DFT results

compound, symmetry, method, result
As1 S5 Sc6, "C2/m, no. 12", HISS, volume of the unit cell (24 atoms) 428.6 Å³; volume per atom 17.86 Å³
Pt, -, r2SCAN meta-GGA, cell volume V 61.30 Å³; number of atoms in the cell 4; volume per atom 15.32 Å³
B4 N1 Na1 O2 Sc4, "P-3m1, no. 164", r2SCAN meta-GGA, volume of the conventional unit cell (12 atoms) 129.8 Å³; volume per atom 10.82 Å³
In1 Lu1 O3, "C2/m, no. 12", MACE-MPA-0 (machine-learned potential), unit-cell volume 277.9 Å³; number of formula units Z 4; volume per atom 13.89 Å³
Sc4Au2ZnAl, R-3m, HISS, cell volume (hexagonal axes) 463.9 Å³; number of formula units Z 3; volume per atom 19.33 Å³
H6 Pt1 Rb2, "Fm-3m, no. 225", r2SCAN meta-GGA, unit cell volume (36 atoms) 615.2 Å³
Cl6 Np1 Rb2 Tl1, "P21/c, no. 14", r2SCAN+U, volume of the unit cell 697.2 Å³; number of formula units Z 2
Br6 Cs1 Ti1 Tl1, "P3m1, no. 156", PET-MAD-S 1.6 (machine-learned potential), conventional cell volume 302.1 Å³; number of atoms in the cell 9
Fr1 Te2 V1, "C2/c, no. 15", r2SCAN meta-GGA, conventional cell volume 688.2 Å³; number of formula units Z 4
Fe2 I1 Na1 O6, "R3, no. 146", DFT (PBEsol), volume of the conventional unit cell (hexagonal axes) 354.2 Å³; number of formula units Z 3; volume per atom 11.81 Å³
C2 Ge1 Pb1, "P3m1, no. 156", r2SCAN meta-GGA, cell volume V 60.09 Å³; number of formula units Z 1
C1 N3 Nb4 Ru4, "Pmm2, no. 25", DFT (PBEsol), volume of the unit cell 141.9 Å³; number of atoms in the cell 12
Ag1 Sn1 Ti6, "P-6m2, no. 187", r2SCAN meta-GGA, unit cell volume (Z = 1) 139.5 Å³; volume per atom 17.44 Å³
GaAl3N4, P3m1, DFT (PBE), unit cell volume 87.56 Å³; number of formula units Z 1
F3 Sb1, "Pmmn, no. 59", HSE06+D3, volume of the unit cell (8 atoms) 135.7 Å³
CsAt, Pm-3m, r2SCAN meta-GGA, volume of the unit cell 105.2 Å³; number of formula units Z 1